Calculated properties

r2SCAN+rVV10 gives Hg2SiS4 (I-42m) an effective mass of holes in the a–b plane of 1.3 m₀ and a c-axis hole effective mass of 0.53 m₀.
DFT-r2SCAN gives Zn$_3$Pd$_{20}$P$_6$ (Fm$\bar{3}$m) a computed band gap of 0.00 eV.
DFT-r2SCAN predicts that ZnAu$_2$Cu (P4/mmm) has a density of states at the Fermi level with spin-orbit coupling of 0.27 per eV per atom.
r2SCAN with HSE06 band edges predicts that the Mo$_3$Si/ZnO(10$\bar{1}$0) metal-semiconductor junction (remark: this method failed its lab check) has an electron barrier height of 0.03 eV and a hole barrier height of 2.47 eV.
DFT-r2SCAN gives Pb16Ti15TcO48 (I4mm) a bulk modulus B of 77 GPa.
r2SCAN+rVV10 and r2SCAN gives AlGa$_4$CuTe$_8$ (P$\bar{4}$2m) a vibrational frequency with the highest IR intensity of 205 1/cm, a highest infrared intensity among the vibrational modes of 645 km/mol, a sum of IR intensities of 2489 km/mol and a maximum polar-mode LO frequency ω$_{LO}$ of 323 1/cm.
r2SCAN + SOC gives holes in CdAlBiTe (R3m) (remark: The undoped crystal's own electrons and holes change the coefficient by 10 μV/K or more up to 10¹⁸ per cm³ at 300 K, up to 10¹⁹ at 600 K and up to 10¹⁹ at 900 K, and the second set's often at heavier doping and lower temperature too. Those values, of which some even have their sign reversed, hang on the gap, and on giving electrons and holes the same relaxation time. r2SCAN can close a real gap. HSE06 gives these bands a gap of 0.08 eV) a (PF/τ)_max (300 K) of 3.1 ×10¹⁰ W/(m K² s), a (PF/τ)_max (600 K) of 9.7 ×10¹⁰ W/(m K² s) and a (PF/τ)_max (900 K) of 18 ×10¹⁰ W/(m K² s).
the study of a defect (r2SCAN+rVV10, against HSE06's band edges) gives Pb on Bi's site in Bi2Cd3I12 (P-31m) a ΔH$_f$ of the defect at E$_F$ = E$_{VBM}$ + E$_g$/2 in its most favorable growth limit of 0.55 eV.
DFT-r2SCAN predicts that AuNbSe2 (P63/mmc) has an imaginary part of the interband dielectric function at 0.5 eV of 0.07, an imaginary part of the interband dielectric function at 0.75 eV of 5.2, an imaginary part of the interband dielectric function at 1 eV of 9.8, an imaginary part of the interband dielectric function at 1.25 eV of 10, an imaginary part of the interband dielectric function at 1.5 eV of 13 and an imaginary part of the interband dielectric function at 2 eV of 9.5.
LAK predicts that TiSn$_2$HfS$_8$ (C2/m) (remark: doubtful: it includes the strain energy of another functional's geometry) has a heat of formation of -1.04 eV per atom.
DFT-r2SCAN predicts that AuPd$_2$Sr (R$\bar{3}$m) has a heat of formation of -0.55 eV per atom.
r2SCAN+rVV10 predicts that C4H6O2N2 (P21/c) has a ΔE$_{hull}$ of 145 meV/atom, a cohesive energy of 4.73 eV per atom and a density ρ of 1.72 g/cm³.
DFT-PBEsol gives AlNiHf (P$\bar{6}$2m) (under uniaxial strain of -3.6% in the [1$\bar{1}$00] direction) a DOS within ~0.2 eV of E$_F$ of 0.517 states/eV per atom and a σ$_{uniaxial}$ (tensile > 0) of -3.166 GPa.
DFT-r2SCAN gives Cu$_2$IrSr (R3m) an imaginary part of the interband dielectric function at 3 eV of 9.1 and an imaginary part of the interband dielectric function at 5 eV of 4.6.
r2SCAN shifted to the HSE06 gap gives CuLiK$_2$H$_4$ (Fddd) a refractive index in the long-wavelength limit of 1.80, an electronic dielectric constant of 3.23, a refractive index at 589 nm of 1.88, a long-wavelength Δn of 0.101, a Δn at 589 nm of 0.140 and an Abbe number (ν$_d$) of 13.
r2SCAN with hybrid band edges predicts that amorphous Ba0.8Be0.2O1 on GaN (remark: a learned potential made the glass; this method failed a lab check: barrier for electrons) has a CBO (barrier for electrons) of 0.985 eV.